Computed values

| Crystal | Space group | Theory | Remark | Result |
|---|---|---|---|---|
| sodium niobium sulfide Na₂NbS₃ | P1̄, No. 2 | r2SCAN meta-GGA | - | mean Bader basin volume (Na) 8.8 Å³; mean Bader basin volume (Nb) 13.1 Å³; mean Bader basin volume (S) 29.3 Å³ |
| β-Al1.25In0.25Ga0.5O3/β-In0.25Ga1.75O3 on β-Ga2O3(−201) | - | a dielectric-dependent hybrid + SOC | this method failed a lab check: barrier for holes | hole barrier from the first layer into the second -0.293 eV |
| mercury cadmium selenide HgCd₃Se₄ | P4̄3m, No. 215 | DFT (PBEsol) | - | formation energy -0.5 eV/atom |
| MnSr₂O₃Br | P4/nmm, No. 129 | r2SCAN+U+rVV10 | - | states at the Fermi level 0.13 per eV per atom |